[r²SCAN shifted to the HSE06 gap] Ba5(AsO4)2(SO4)S (Pm): absorption threshold for vertical transitions at α = 1 μm⁻¹ = 4.57 eV, calculated blueshift of the absorption onset from the bandgap = 0.73 eV, absorption threshold for vertical transitions at α = 10 μm⁻¹ = 5.28 eV, direct contribution to the absorption coefficient at 589 nm = 0.00 per μm, ideal solar conversion efficiency of a 0.5 micron thick PV cell without phonon-assisted absorption = 0.0 %
[r²SCAN shifted to the HSE06 gap] orthorhombic Ac2O5C (No. 63): absorption threshold for vertical transitions at α = 1 μm⁻¹ = 5.96 eV, calculated blueshift of the absorption onset from the bandgap = 0.66 eV, absorption threshold for vertical transitions at α = 10 μm⁻¹ = 6.56 eV, direct contribution to the absorption coefficient at 589 nm = 0.00 per μm, ideal solar conversion efficiency of a 0.5 micron thick PV cell without phonon-assisted absorption = 0.0 %